When Sn3ICl5 [#38] is calculated with optB86b-vdW, the unit cell volume (18 atoms) is 500.0 Å³ and the volume per atom is 27.78 Å³.
When Al3Ga2NP4 [P1] is calculated with MACE-MPA-0+D3(BJ) (machine-learned potential), the cell volume V (Z = 1) is 177.9 Å³.
When Sr3BiS4 [I4/mmm] is calculated with MACE-MPA-0 (machine-learned potential), the volume of the unit cell is 431.9 Å³ and the number of atoms in the cell is 16.
When InBiSbTe [#2] is calculated with PET-OMat-S (machine-learned potential), the unit-cell volume (8 atoms) is 267.3 Å³ and the volume per atom is 33.42 Å³.
When CuZn2FeO4 [#164] is calculated with HSE06 hybrid DFT, the cell volume V is 94.24 Å³ and the number of formula units Z is 1.
When ZrCu4Mg [#216] is calculated with DFT (PBEsol), the conventional cell volume (24 atoms) is 338.1 Å³ and the volume per atom is 14.09 Å³.
When ZnInAlSeTe3 [#1] is calculated with r2SCAN+SOC, the unit cell volume (Z = 1) is 216.4 Å³.
When TlPbI3 [#63] is calculated with DFT (PBEsol), the volume of the conventional unit cell (20 atoms) is 792.8 Å³.
We ran PET-OMAD-S (machine-learned potential) on BaCaZnTe3 [#63] and found that its unit cell volume (Z = 4) is 766.9 Å³.
We ran MACE-MPA-0 (machine-learned potential) on KTiO3 [P4mm] and found that its cell volume V (5 atoms) is 77.82 Å³ and its volume per atom is 15.56 Å³.
When Ba2ZrTiN4 [#82] is calculated with PET-OMAD-S (machine-learned potential), the unit cell volume is 286.0 Å³ and the number of formula units Z is 2.
When Zn4GeTeSe4 [I4/m] is calculated with N12, the cell volume (20 atoms) is 395.6 Å³.